Simulation summary

According to hybrid DFT (HSE06), MoTa2 (P4/mmm) has a volume of the unit cell (6 atoms) of 102.5 Å³. At the DFT (r2SCAN) level, Mo3Ti (Fm-3m) shows a cell volume (Z = 4) of 249.0 Å³ and a volume per atom of 15.56 Å³.